First-principles data

cubic K2SCl6 (Fm-3m) by PET-MAD-S 1.6 (machine-learned potential) => unit-cell volume 918.7 Å³, number of atoms in the cell 36
tetragonal Zr2PtN2 (I4/mmm) by r2SCAN => volume of the unit cell (Z = 2) 129.5 Å³
NaSm2IrO6 (P21/c) by r2SCAN => conventional cell volume (20 atoms) 252.2 Å³
orthorhombic NiCu2Ag3Sb2 (Amm2) by PBEsol => cell volume 261.3 Å³, number of atoms in the cell 16, volume per atom 16.33 Å³